DFT results

| compound | space group | system | method | remark | result |
|---|---|---|---|---|---|
| CuAuAl2Te4 | I-4 | electrons | HSE06 with spin–orbit coupling | - | thermoelectric power at room temperature and a carrier density of 1e+18 cm⁻³ -231 μV/K; thermoelectric power at room temperature and a carrier density of 1e+19 cm⁻³ -82 μV/K; thermoelectric power at room temperature and a carrier density of 1e+20 cm⁻³ -66 μV/K |
| film of SiO₂(001) [I4̄2d] on SrS(100) [Fm3̄m] | - | - | r²SCAN+rVV10 | - | smallest cross-interface atomic separation 2.10 Å |
| double perovskite cesium sodium lanthanum chloride | - | hole-type charge carriers | r²SCAN with spin–orbit coupling | - | thermoelectric power at room temperature and a carrier density of 1e+18 cm⁻³ 752 μV/K; thermoelectric power at room temperature and a carrier density of 1e+19 cm⁻³ 554 μV/K; thermoelectric power at room temperature and a carrier density of 1e+20 cm⁻³ 357 μV/K; thermoelectric power at room temperature and a carrier density of 1e+21 cm⁻³ 164 μV/K |
| (101̄0)-oriented ordered In₀.₅Ga₀.₅O surface | R3̄m | film thickness 3.5 Å | r2SCAN | - | E_vac − EF 5.27 eV |
| Pr2PtO4 | I4/mmm | - | r2SCAN | 4f moments left out | magnetic moment 0.00 μ_B/atom |
| PbFeO₄B | Pnma | - | r²SCAN+rVV10 | in its own antiferromagnetic order | magnetic moment 0.00 μ_B/atom |
| Y2LaCu | P4mm | - | PET-OMat-S (machine-learned potential) | - | ΔHf -0.07 eV atom⁻¹ |
| Pnma GdGaO3(001) on Pm-3m SrTiO3(110) | - | - | r²SCAN+rVV10 | - | ideal work of separation (W_sep) 3.15 J/m²; smallest cross-interface atomic separation 1.91 Å; interface dipole (ID) 0.132 eV |